First-principles data

InB4N5 [Imm2] was studied in PBEsol, where its lowest optical phonon at the zone centre (negative if imaginary) equals 158.7 cm⁻¹. Rb5SrNbAs4 [Cc] was studied in r2SCAN+rVV10, where its formation energy equals -0.76 eV/atom. Within r2SCAN, LaZr2Zn9 [R-3m] is found to have a quadrupole coupling size (Zr) of 9.04 MHz and a highest NQR line (Zr) of 2.71 MHz. Within r2SCAN, Ca2Ni3CuSn4 [P-4m2] is found to have a quadrupole coupling size (Cu) of 6.07 MHz and a highest NQR line (Cu) of 3.04 MHz. MgTiTeO6 [P-31c, #163] (at 600 K) was studied in r2SCAN, where its cubic forces at classical thermal displacements percent of harmonic equals 19, its four phonon percent of heat carrying phonons scattering equals 9 and its tunnelling percent of conductivity equals 16. Within N12, LaSc3As4Se4 [Pm] (+0.75% biaxial strain in the (010) plane) is found to have a volume of 20.4 Å³/atom. Within r2SCAN, the Mg-Ni-Pt compound MgNi4Pt [F-43m, #216] is found to have a magnetic moment of 0.39 μB/atom. ordered LaAl0.5Ga0.5 [Amm2, #38] was studied in r2SCAN, where its lowest optical phonon at the zone centre (negative if imaginary) equals 70.90 cm⁻¹. NiMnSc2O6 [P21/c] was studied in r2SCAN+U, where its field gradient Vzz (Ni) equals 2.37 ×10²¹ V/m², its field gradient's asymmetry (Ni) equals 0.14, its quadrupole coupling size (Ni) equals 9.28 MHz, its highest NQR line (Ni) equals 4.65 MHz, its field gradient Vzz (Mn) equals -1.99 ×10²¹ V/m² and its field gradient's asymmetry (Mn) equals 0.29. KIBr [C2/m, #12] was studied in PBEsol, where its density equals 3.023 g/cm³, its mean distance to the nearest neighbour equals 3.027 Å, its lattice constant a equals 9.074 Å, its lattice constant b equals 5.071 Å, its lattice constant c equals 12.44 Å and its β of the conventional cell equals 109.3 °. Within SevenNet-0 (machine-learned potential), barium aluminum tin phosphide (Ba2AlSnP) [P2_1/m, #11] (remark: without LO-TO splitting) is found to have a highest zone-center phonon of 438 cm-1. Within r2SCAN+U, sodium cobalt fluoride (Na5Co3F12) [P-62m, #189] is found to have a magnetic moment of 0.50 μB/atom. Within r2SCAN+rVV10, TbSb2 [Cmce] is found to have a bulk modulus of 67 GPa. BiMoO4F [C2/m, #12] was studied in r2SCAN, where its formation energy equals -2.04 eV/atom. the Ti-Ta-Sn compound TiTa8Sn [R3m, #160] was studied in r2SCAN, where its magnetic moment equals 0.05 μB/atom. Within MACE-MPA-0 (machine-learned potential), tantalum vanadium nitride (TaVN) [P31m, #157] (remark: without LO-TO splitting) is found to have a highest zone-center phonon of 496 cm-1. Within r2SCAN+rVV10, Rb8IBr4Cl3 [R-3m, #166] is found to have a distance to the next valence band of 0.04 eV. Within r2SCAN, Reuss's bound at 300 K, titanium nickel phosphide (TiNi4P2) [P4_2/mnm, #136] is found to have a Reuss bulk modulus at 300 K by r2SCAN of 198.2 GPa. a rhombohedral NiS(10-11)/tetragonal CoF2(101) Schottky contact was studied in r2SCAN+rVV10 with HSE06 band edges (remark: this method failed a lab check: a barrier's change between two metals on one substrate), where its electron barrier equals 2.95 eV and its hole barrier equals 2.02 eV. Within r2SCAN, the Mn-Pd-Ag compound MnPd5Ag2 [I4/mmm, #139] is found to have a mean Bader basin volume (Mn) of 10.8 Å³, a mean Bader basin volume (Pd) of 16.3 Å³ and a mean Bader basin volume (Ag) of 15.6 Å³. Within r2SCAN+SOC, nickel germanide (Ni7Ge) [P-6m2, #187] is found to have a spin magnetisation of 0.50 T. Within r2SCAN with HSE06 band edges, the Li(Zn) defect in LN-type ZnSnO3 is found to have an emission width at 300 K (electron capture at charge 0) of 0.64 eV. the Sr-Ag-Zn-Al compound SrAgZn2Al [Imm2, #44] was studied in r2SCAN, where its permittivity at 633 nm (ε1) equals -13 and its permittivity at 633 nm (ε2) equals 17. Within r2SCAN, PuH2CP2O6 [C2/m, #12] is found to have a rms displacement at 298 K (O, a) of 0.102 Å, a rms displacement at 298 K (O, b) of 0.099 Å and a rms displacement at 298 K (O, c) of 0.098 Å. Within r2SCAN with HSE06 band edges, the Co(i) defect in silver cobalt oxide (AgCoO2) [P6_3/mmc, #194] is found to have a transition level above valence band (+1/0) of 1.30 eV and a transition level below conduction band (+1/0) of 1.46 eV. C10H12AgF3N2O2 [P-1, #2] was studied in r2SCAN+rVV10, where its bulk modulus equals 20 GPa. AgScP2S6 [P-31c, #163] was studied in r2SCAN+rVV10, where its gap slope with pressure equals -61.6 meV/GPa, its calculated gap slope with log volume equals 1.54 eV, its calculated least direct gap slope with log volume equals 1.21 eV and its hydrostatic bulk modulus equals 25.1 GPa. The (001) surface of Ca2FeRuSi2 [P-4m2] was studied in r2SCAN+rVV10, where its surface energy equals 0.59 J/m2. TlGdS2 [R-3m] was studied in r2SCAN+rVV10, where its magnetic moment equals 0.00 μB/atom. Within r2SCAN, cadmium iron gallium sulfide (Cd3Fe5Ga4S16) [P1, #1] is found to have a shear modulus of 21 GPa and a Young's modulus of 53 GPa. Within HSE06, the In-Sn-Bi compound InSn2Bi [P4/mmm, #123] is found to have a calculated band gap with spin-orbit coupling of 0.00 eV. Within r2SCAN, the Vac(Te)^0 defect in InNbTeO5(TeO3) [Pca2_1, #29] (site 4a at 0.21 0.75 0.15, Te-rich) is found to have a change of net moment of 0.0 μB.